Calculated properties

1. ThNiAs (thorium nickel arsenide) (space group I4₁md): DFT-r2SCAN bare intraband plasma frequency ħω_p 2.70 eV, minimum unscreened plasma energy over polarizations 2.02 eV, lowest plasmon excitation energy 15.19 eV, solar absorptance of an opaque sample 52 %, VLT (10 nm film) 25 %, bandwidth of hyperbolic dispersion 0.00 eV
2. Ca₃AsN (space group Pm3̄m): DFT-r2SCAN electric field gradient Vzz at Ca -10.7 ×10²¹ V/m², Ca-site field-gradient asymmetry parameter 0.00, Ca quadrupolar coupling magnitude 10.6 MHz, highest ν_NQR(Ca) 2.27 MHz, electric field gradient Vzz at As 0.00 ×10²¹ V/m², electric field gradient Vzz at N 0.00 ×10²¹ V/m²
3. La₂CuAuZn₄Sn₂ (space group Amm2): HISS mean atomic volume 22 Å³/atom
4. half-Heusler ScNiBi (space group F4̄3m), electrons: r2SCAN with spin–orbit coupling (remark: The undoped crystal's own electrons and holes change the coefficient by 10 μV/K or more up to 10¹⁹ per cm³ at 300 K, up to 10²⁰ at 600 K and up to 10²⁰ at 900 K, and the second set's often at heavier doping and lower temperature too. Those values, of which some even have their sign reversed, hang on the gap, and on giving electrons and holes the same relaxation time. HSE06 gives these bands a gap of 0.18 eV) (PF/τ)_max (300 K) 21 ×10¹⁰ W/(m K² s), (PF/τ)_max (600 K) 53 ×10¹⁰ W/(m K² s), (PF/τ)_max (900 K) 88 ×10¹⁰ W/(m K² s)
5. Hg2TeS (space group I-42d): r2SCAN+rVV10 Hg 5d partial density of states at the Fermi level per eV per Hg atom 0.001, Te 5s partial density of states at the Fermi level per eV per Te atom 0.00, Te 5p partial density of states at the Fermi level per eV per Te atom 0.009, S 3p partial density of states at the Fermi level per eV per S atom 0.006
6. intermetallic Mg₈NiPt₂ (space group Immm): DFT-r2SCAN Im ε_inter at ħω = 0.5 eV 96, Im ε_inter at ħω = 0.75 eV 58, Im ε_inter at ħω = 1 eV 41, Im ε_inter at ħω = 1.25 eV 24, Im ε_inter at ħω = 1.5 eV 18, Im ε_inter at ħω = 2 eV 14
7. Nd3TaO7 (space group C2221), at 300 K: DFT-r2SCAN phonon thermal conductivity along the a axis 2.0 W m-1 K-1, phonon thermal conductivity along b 2.5 W m-1 K-1, lattice part of the thermal conductivity along c 4.2 W m-1 K-1
8. CdRh2S4 (space group Fd-3m): DFT-r2SCAN calculated density 5.59 g/cm³, energy above the convex hull of competing phases -8 meV per atom, cohesive energy (E_coh) 4.07 eV per atom
9. intermetallic ZrRuFeSn (space group P4̄3m): SevenNet-l3i5 (machine-learned potential) formation energy per atom -0.3 eV per atom
10. intermetallic Au₂ZnAl₆ (space group Immm): DFT-r2SCAN ρλ figure of merit along the worst transport axis 16.3 ×10⁻¹⁶ Ω m²
11. Ga₃As₂Sb (space group Pmn2₁), on the lattice of Al3As2Sb: HSEsol computed energy band gap 0.5 eV
12. Mg₂Ge(110) on MgO(100): r2SCAN+rVV10 interface separation energy 0.491 J/m², smallest cross-interface atomic separation 2.10 angstrom, interfacial dipole energy 1.27 eV
13. AgCuAsO4 (space group I-4): LDA+U mean atomic volume 13 Å³/atom
14. intermetallic La₂CuAl₂ (space group C2/m): DFT-r2SCAN La 5d partial density of states at the Fermi level per eV per La atom 0.94, La 4f partial density of states at the Fermi level per eV per La atom 0.11, Cu 3d partial density of states at the Fermi level per eV per Cu atom 0.12, Al 3p partial density of states at the Fermi level per eV per Al atom 0.53
15. K₃La₃HfS₈ (potassium lanthanum hafnium sulfide) (space group R3̄m): r2SCAN+rVV10 SOC-corrected cohesive energy 5.17 eV per atom
16. TbIr2Si2 (space group I4/mmm): DFT-r2SCAN g(EF) 0.36 per eV per atom